K6SrI8 [Fm-3m] | r2SCAN+rVV10 | electrons per atom (filled shells, K 3p) 6.0 | band centre from the valence band top (filled shells, K 3p) -12.25 eV | electrons per atom (filled shells, I 5p) 5.7 | band centre from the valence band top (filled shells, I 5p) -0.62 eV
Ti$_5$Ir$_4$In [P4/mmm, No. 123] | r2SCAN | electrons per atom (filled shells, Ti 3d) 2.8 | band centre from the Fermi level (filled shells, Ti 3d) -2.55 eV | electrons per atom (filled shells, Ir 5d) 7.9 | band centre from the Fermi level (filled shells, Ir 5d) -3.65 eV | electrons per atom (filled shells, In 5s) 1.1 | band centre from the Fermi level (filled shells, In 5s) -6.34 eV
CuAuZn [I4mm] | r2SCAN | electrons per atom (filled shells, Cu 3d) 9.8 | band centre from the Fermi level (filled shells, Cu 3d) -2.94 eV | electrons per atom (filled shells, Au 5d) 9.8 | band centre from the Fermi level (filled shells, Au 5d) -5.04 eV | electrons per atom (filled shells, Zn 3d) 10 | band centre from the Fermi level (filled shells, Zn 3d) -7.77 eV
La$_5$Ag$_2$Sn [I4/mcm, No. 140] | r2SCAN | electrons per atom (filled shells, La 5d) 2.2 | band centre from the Fermi level (filled shells, La 5d) -1.34 eV | electrons per atom (filled shells, La 4f) 0.1 | band centre from the Fermi level (filled shells, La 4f) -1.09 eV | electrons per atom (filled shells, Ag 4d) 9.7 | band centre from the Fermi level (filled shells, Ag 4d) -5.18 eV
Rb$_2$PbHg$_2$Se$_4$ [C2/m, No. 12] | r2SCAN+rVV10 | electrons per atom (filled shells, Rb 4p) 6.0 | band centre from the valence band top (filled shells, Rb 4p) -10.94 eV | electrons per atom (filled shells, Pb 6s) 2.0 | band centre from the valence band top (filled shells, Pb 6s) -7.09 eV | electrons per atom (filled shells, Pb 6p) 1.7 | electrons per atom (filled shells, Hg 5d) 10
Li3CuO2 [Ibam] | r2SCAN | electrons per atom (filled shells, Cu 3d) 9.6 | band centre from the valence band top (filled shells, Cu 3d) -2.59 eV | electrons per atom (filled shells, O 2p) 5.4 | band centre from the valence band top (filled shells, O 2p) -4.20 eV
PbMgSi$_2$O$_6$ [C2/c, No. 15] | r2SCAN | electrons per atom (filled shells, Pb 6s) 1.9 | band centre from the valence band top (filled shells, Pb 6s) -4.92 eV | electrons per atom (filled shells, Pb 6p) 0.9 | band centre from the valence band top (filled shells, Pb 6p) -3.53 eV | electrons per atom (filled shells, Si 3p) 0.9 | band centre from the valence band top (filled shells, Si 3p) -5.09 eV
PbNiPuO$_6$ [P$\bar{3}$1c, No. 163] | r2SCAN+U | electrons per atom (filled shells, Pu 6d) 1.6 | band centre from the valence band top (filled shells, Pu 6d) -3.93 eV | electrons per atom (filled shells, Pu 5f) 4.7 | band centre from the valence band top (filled shells, Pu 5f) -1.96 eV | electrons per atom (filled shells, O 2p) 4.7 | band centre from the valence band top (filled shells, O 2p) -2.72 eV